Calculated properties

MACE-MPA-0 (machine-learned potential) gives Cd₃Mg₂SSe₄ [R3m] a K0 of 44 GPa.
DFT-PBEsol gives SrCa₅Sn₁₀ [Amm2] a mean density of states in a window of roughly ±0.4 eV centred on EF of 0.399 states/eV per atom, a Voigt–Reuss–Hill shear modulus of 20.39 GPa, a Young's modulus (Voigt–Reuss–Hill average) of 52.20 GPa, an ω_max(Γ) of the simulation cell of 186.4 cm-1, an alloy formation enthalpy from the Cmcm parent compounds Sr₃Sn₅ and Ca₃Sn₅ of 10.38 meV atom⁻¹ and a polycrystalline Poisson's ratio ν (Hill average) of 0.280.
PBEsol+SOC gives ScAu₃ [Pmmn] a plasma frequency of 4.2 eV, an rms Fermi velocity of 0.55 ×10⁶ m/s, a density of states at the Fermi level for both spins of 0.39 per eV per atom, a λe-ph of 0.28, an electron-phonon coupling parameter for transport of 0.28 and an energy below which phonons contribute 50% of the transport coupling constant λtr of 9.3 meV.
DFT (r2SCAN) predicts that Zr₃VSe₆ [R3̄] has an EFG Vzz (V) of -0.51 ×10²¹ V/m², a V-site field-gradient asymmetry parameter of 0.00, a V quadrupolar coupling magnitude of 0.639 MHz, a highest V NQR frequency of 0.137 MHz, an EFG Vzz (Se) of -4.57 ×10²¹ V/m² and a Se-site field-gradient asymmetry parameter of 0.78.
DFT (r2SCAN) predicts that CuAl2Se3S [P1] has a resistivity × MFP, worst axis of 141 ×10⁻¹⁶ Ω m² and a spin polarization of the current of -98 %.
r2SCAN+U+rVV10 shifted to the HSE06 gap predicts that TlNiRuCl₆ [P312] has a theoretical absorption onset energy minus bandgap of 0.12 eV, a direct absorption edge (α = 10 μm⁻¹) of 3.53 eV, a direct-transition absorption coefficient α(589 nm) of 5.4 per μm and a maximum theoretical PV efficiency for a 0.5-micrometer-thick absorber (direct absorption only) of 17.0 %.
DFT (r2SCAN) predicts that Mg₂CdZnTe₄ [P3m1] has a CBM effective mass of 0.15 m_0.
r2SCAN+U gives Ti₄O₅ [I4/m] an average self-force constant of Ti of 238 N/m and an average self-force constant of O of 187 N/m.
DFT (r2SCAN) predicts that SrCaSiS₄ [Ama2] has a crystal density of 2.76 g/cm3.
r2SCAN+U predicts that Sr₃Ni₂O₅ [Immm] has an rms atomic displacement of strontium per Cartesian direction at 298 K of 0.069 angstrom, an rms atomic displacement of nickel per Cartesian direction at 298 K of 0.061 angstrom and an rms atomic displacement of oxygen per Cartesian direction at 298 K of 0.082 angstrom.
PBEsol+DMFT predicts that a Re dopant on a Mn site in MnGaGe [P4/nmm] (1 out of 8) has a largest long-lived d-shell local moment in the paramagnetic state of 2.474 Bohr magnetons and a largest instantaneous d-shell moment m_inst of 2.907 Bohr magnetons.
r2SCAN+rVV10 predicts that Fm-3m LaBi(100) on P-4m2 AlInP2(112) [zincblende (110)] (remark: this method failed a lab check: work of separation) has a separation work of 0.77 J m⁻².
DFT (LDA) gives K₃NaN₄Cl₂ [Cm] a mean density of states in a window of roughly ±0.4 eV centred on EF of 0.424 states/eV per atom and an alloy formation enthalpy from the C2/m parent compounds K₂N₂Cl and Na₂N₂Cl of 11.19 meV atom⁻¹.
r2SCAN+rVV10 predicts that CuC10N2H6I4Br2 [P-1] has an EFG Vzz (Cu) of -3.62 ×10²¹ V/m², a Cu-site field-gradient asymmetry parameter of 0.60, a Cu quadrupolar coupling magnitude of 19.3 MHz, a highest Cu NQR frequency of 10.2 MHz, an EFG Vzz (N) of -4.96 ×10²¹ V/m² and a N-site field-gradient asymmetry parameter of 0.23.
DFT (r2SCAN) gives Nb₃Sb₂Te₅ [I4̄3m] (300 K) an ω at 50% κph accumulation of 49 cm-1 and an ω at 90% κph accumulation of 97 cm-1.
r2SCAN+rVV10 gives Rb₃Pb₂Br₅Cl₂ [I4/mmm] an energy offset between the first and second valence bands of 0.30 eV.
r2SCAN+D4 gives the (111) surface of P4Se5 [Pna21] a specific surface energy of 0.12 J m⁻².
DFT (r2SCAN) predicts that GeTa₁₆Mo₈Se₄₇ [Cm] has an E_form of -0.84 eV/atom.
r2SCAN+rVV10 predicts that C₁₂H₈AgN₃O₅ [P1̄] has a ΔE_hull of 387 meV atom⁻¹, a cohesive energy Ec of 5.09 eV/atom and a crystal density of 2.29 g/cm3.
HSE06+SOC predicts that mobile holes (h⁺) in MgZnTe₂ [P4̄m2] has an absolute Seebeck coefficient S(T = 300 K) at doping level N = 1e+18 cm⁻³ of 495 μV K⁻¹, an absolute Seebeck coefficient S(T = 300 K) at doping level N = 1e+19 cm⁻³ of 301 μV K⁻¹, an absolute Seebeck coefficient S(T = 300 K) at doping level N = 1e+20 cm⁻³ of 130 μV K⁻¹ and an absolute Seebeck coefficient S(T = 300 K) at doping level N = 1e+21 cm⁻³ of 37 μV K⁻¹.
DFT (r2SCAN) predicts that Hg2SeS [Pna21] has a total magnetic moment per atom of 0.00 μB per atom.
PBEsol+DMFT gives LaNi₂P₂ [I4/mmm] (at the lattice parameters of ZrNi₂P₂) a theoretical band-gap energy of 0.00 eV.
DFT (r2SCAN) gives ZrPt6Zn [P4/mmm] a resistivity × MFP, worst axis of 12.9 ×10⁻¹⁶ Ω m².
PET-MAD-S 1.6 (machine-learned potential) predicts that GeSiN₂O [Cm] (+0.5% equibiaxial strain in (001)) has a volume of 13.0 Å³ per atom.
DFT (r2SCAN) gives Mg3IrO6 [R-3] a vibrational free energy at 50 K of 71 meV atom⁻¹, a vibrational free energy at 100 K of 70 meV atom⁻¹, a vibrational free energy at 200 K of 63 meV atom⁻¹, a vibrational free energy at 298 K of 50 meV atom⁻¹, a vibrational free energy at 600 K of -28 meV atom⁻¹ and a vibrational free energy at 1000 K of -185 meV atom⁻¹.
DFT (r2SCAN) predicts that BeCuGaSe₃ [Cc] (+1% biaxial strain parallel to (001), zero out-of-plane strain) has a theoretical band-gap energy of 1.20 eV.
DFT (r2SCAN) predicts that Sr3Au3Sn [C2/m] has a DOS at EF with SOC of 0.49 per eV per atom.
r2SCAN+rVV10 gives RaSr2Te3 [P-3m1] a CBM effective mass of 0.38 m_0.
hybrid DFT (HSE06) predicts that Al on Sn's site in Li2CdSnS4 [Pmn21] has a charge-state transition level (+/−) referenced to the VBM of 1.03 eV and a charge-state transition level (+/−) under the CBM of 2.03 eV.
r2SCAN+rVV10 shifted to the HSE06 gap predicts that Pb2InBr5 [P21/c] has a refractive index in the long-wavelength limit of 2.40, a high-frequency relative permittivity of 5.74, a refractive index at 589 nm of 2.56, a long-wavelength birefringence of 0.046, a Δn(589 nm) of 0.062 and a νd of 11.
DFT (r2SCAN) predicts that the ZnTe (001)–NiSi₂ interface has an interface energy E_int of 1.02 J m⁻².
r2SCAN+D3(BJ) gives SeO₂ (selenium dioxide) [Pmc2₁] (-2% equibiaxial strain in (010)) a harmonic average of the effective mass of holes over crystal directions of 2.486 m_0, a median of the optical transition energies of 7.273 eV, an elastic strain energy of 3.546 meV atom⁻¹ and a mean biaxial stress (tension positive) of -1.796 GPa.